## LiS4SbTl2 [I-4]
r2SCAN+rVV10 results
energy above hull (E_hull): 34 meV per atom
cohesive energy: 3.23 eV per atom
density: 5.23 g/cm^3
ΔEf with SOC: -0.511 eV per atom

## Rb2Pu2O7 [Imma]
r2SCAN results
energy above hull (E_hull): 25 meV per atom
cohesive energy: 5.12 eV per atom
density: 6.67 g/cm^3
ΔEf with SOC: -2.660 eV per atom

## Ba2Ge4La2O13 [C2/c]
r2SCAN results
energy above hull (E_hull): 0.0 meV per atom
cohesive energy: 5.74 eV per atom
density: 5.44 g/cm^3

## C17H12N2O [P-1]
r2SCAN+rVV10 results
energy above hull (E_hull): 268 meV per atom
cohesive energy: 5.33 eV per atom
density: 1.39 g/cm^3

## F6NiPuTl [P-31c]
r2SCAN+U results
energy above hull (E_hull): 141 meV per atom
density: 6.14 g/cm^3

## Li2Ti2NiPdGa2 [P-4m2]
r2SCAN results
energy above hull (E_hull): 5 meV per atom
cohesive energy: 3.92 eV per atom
density: 6.44 g/cm^3

## C4H3Br3N2 [P-1]
r2SCAN+rVV10 results
energy above hull (E_hull): 306 meV per atom
cohesive energy: 4.26 eV per atom
density: 2.88 g/cm^3

## C12H20N6O8S2Zn [C2/m]
r2SCAN+rVV10 results
energy above hull (E_hull): 333 meV per atom
cohesive energy: 4.37 eV per atom
density: 1.66 g/cm^3

## CaO7Si2Ti [C2]
r2SCAN results
energy above hull (E_hull): 29 meV per atom
cohesive energy: 6.48 eV per atom
density: 3.38 g/cm^3

## C22H28MgN2O10 [P-1]
r2SCAN+rVV10 results
energy above hull (E_hull): 141 meV per atom
cohesive energy: 4.85 eV per atom
density: 1.45 g/cm^3

## Cs3Pm2S6Y [C2/m]
r2SCAN+rVV10 results
remark: 4f levels left out
energy above hull (E_hull): 5 meV per atom
density: 4.50 g/cm^3

## AlBr4Cd [P-1]
r2SCAN+rVV10 results
energy above hull (E_hull): 0.0 meV per atom
cohesive energy: 2.93 eV per atom
density: 4.11 g/cm^3

## magnesium telluride [P63/mmc]
r2SCAN+rVV10 results
energy above hull (E_hull): 27 meV per atom
cohesive energy: 3.16 eV per atom
density: 4.85 g/cm^3
ΔEf with SOC: -0.993 eV per atom
observed: MgTe (phase not stated): cohesive energy 2.86 eV per atom (heats of formation), formation enthalpy -50 kcal/mol, or -1.08 eV/atom (298 K); MgTe (wurtzite, P63mc): density 3.85 g/cm³

## Ca2Cl8MgSn [P2/m]
r2SCAN+rVV10 results
energy above hull (E_hull): 39 meV per atom
cohesive energy: 3.91 eV per atom
density: 2.66 g/cm^3
ΔEf with SOC: -2.224 eV per atom

## Tl3ScSb2S6 [C2/m]
r2SCAN+rVV10 results
energy above hull (E_hull): 25 meV per atom
cohesive energy: 3.73 eV per atom
density: 6.15 g/cm^3
ΔEf with SOC: -0.749 eV per atom

## AgO11P3V2 [C2/c]
r2SCAN+U results
energy above hull (E_hull): 7 meV per atom
density: 4.01 g/cm^3

## F10SrTi2 [C2/c]
r2SCAN results
energy above hull (E_hull): 20 meV per atom
cohesive energy: 5.32 eV per atom
density: 3.71 g/cm^3

## Na3NpS6Sr2 [C2/m]
r2SCAN+rVV10 results
energy above hull (E_hull): 38 meV per atom
cohesive energy: 4.37 eV per atom
density: 3.86 g/cm^3
ΔEf with SOC: -1.828 eV per atom

## Ga2O8Sr3Zr [P-3m1]
r2SCAN results
energy above hull (E_hull): 79 meV per atom
cohesive energy: 5.69 eV per atom
density: 5.11 g/cm^3

## Ag4Br2ClI [I-42m]
r2SCAN+rVV10 results
energy above hull (E_hull): 67 meV per atom
cohesive energy: 2.69 eV per atom
density: 5.25 g/cm^3
ΔEf with SOC: -0.378 eV per atom

## As2CuNa3Rb2 [P63/mmc]
r2SCAN+rVV10 results
energy above hull (E_hull): 40 meV per atom
cohesive energy: 2.35 eV per atom
density: 3.26 g/cm^3

## Br2ClKMg [P21/m]
r2SCAN+rVV10 results
energy above hull (E_hull): 48 meV per atom
cohesive energy: 3.34 eV per atom
density: 3.06 g/cm^3

## CrPSe4 [C2/m]
r2SCAN+rVV10 results
energy above hull (E_hull): 0.0 meV per atom
cohesive energy: 3.44 eV per atom
density: 4.70 g/cm^3

## CeCs2S6Sc2 [C2/m]
r2SCAN+rVV10 results
energy above hull (E_hull): 10 meV per atom
cohesive energy: 5.02 eV per atom
density: 3.61 g/cm^3